Calculations on ScZrV2Sb2 (I4mm) with HSE06 hybrid DFT yield a softest optical mode frequency at q = 0 (negative if unstable) of 101.1 cm⁻¹.

With r2SCAN meta-GGA, we obtain for Ti5TaCo4 (P4/mmm, No. 123) (remark: metallic, and in good metals electrons carry most of the heat) a K/G of 2.01, a longitudinal sound velocity vL of 5.86 km s⁻¹, a S-wave velocity VS of 3.20 km s⁻¹, a Debye velocity of 3.57 km s⁻¹, a characteristic Debye temperature Θ of 439 K and a minimum lattice contribution to the thermal conductivity of 1.2 W/mK.

With r2SCAN meta-GGA, we obtain for Y2Cu2Al (Immm, No. 71) a number of electrons in occupied 4d states per Y atom of 2.1, a mean energy of the filled yttrium 4d states measured from the Fermi level of -2.00 eV, a number of electrons in occupied 3d states per Cu atom of 9.7, a mean energy of the filled copper 3d states measured from the Fermi level of -3.44 eV, a number of electrons in occupied 3p states per Al atom of 2.8 and a mean energy of the filled aluminum 3p states measured from the Fermi level of -2.25 eV.

Calculations on Ba2SiO4 (P21/m, No. 11) (at 300 kelvin) with r2SCAN meta-GGA yield an intragrain lattice thermal conductivity along a for a grain size of 100 nm of 1.1 W/mK, a grain-interior phonon thermal conductivity parallel to b at 100 nm grain size of 1.1 W/mK and a phonon thermal conductivity in the c direction inside one 100 nm grain of 1.3 W/mK.

With r2SCAN meta-GGA, we obtain for KAgRe2O8 (C2/m, No. 12) a m*_DOS (electrons) of 5.4 mₑ, an electron effective density of states (Nc) at 300 K of 3.1e+20 cm^-3, an energy distance from the lowest conduction band to the next of 0.30 eV, a hole effective mass mp* of 11 mₑ, a valence band DOS mass of 16 mₑ and a valence band effective density of states Nv at 300 K of 1.6e+21 cm^-3.

With r2SCAN meta-GGA, we obtain for a (001)-oriented PtS surface (P42/m, No. 84) (Pt-terminated, with 2 S beneath and, on the other side, terminated by 2 S, with 3 Pt beneath) a mean surface excess energy per unit area of 1.48 J m⁻² and an azimuthally averaged mean surface stress (tensile > 0) of 0.9 N/m.

Calculations on LiMnOF (P3m1) with r2SCAN+U yield a density of 3.29 g/cm^3 and a decomposition energy ΔEd (compound minus competing phases) of 116 meV/atom.

Calculations on Rh2ZnIn (P4/mmm, No. 123) with HSE03 yield a softest optical mode frequency at q = 0 (negative if unstable) of 134.4 cm⁻¹.

Calculations on Ni on In's site in zinc-blende InP (F-43m) with r2SCAN+rVV10 with HSE06 band edges yield an emission bandwidth at 300 K for electron capture by a center of charge 0 of 0.25 eV.

Calculations on CrN (P63/mmc, No. 194) with DFT (PBEsol) yield an E_f of -0.76 eV atom⁻¹. When CrN (Fm-3m) is measured, the formation enthalpy is -29.8 kcal/mol (298 K).

Calculations on La2MgMnO6 (C2/m) with r2SCAN+U yield a number of electrons in occupied 5d states per La atom of 1.1, a barycentre of the filled part of the La 5d band referenced to the valence band edge Ev of -2.35 eV, a number of electrons in occupied 4f states per La atom of 0.2, a barycentre of the filled part of the La 4f band referenced to the valence band edge Ev of -1.47 eV, a number of electrons in occupied 3d states per Mn atom of 4.8 and a barycentre of the filled part of the Mn 3d band referenced to the valence band edge Ev of -3.51 eV.

With HSE06 hybrid DFT, we obtain for CoAl2Cl8 (C2/c, No. 15) a maximum absolute site-projected moment within Co spheres of 2.69 μB.